Crystal  Space group  Theory  Result
YNaO2  #194  r²SCAN  unit cell volume (8 atoms) 135.8 Å³
S2O3Cl3  #2  r²SCAN+D4  volume of the unit cell (Z = 2) 329.8 Å³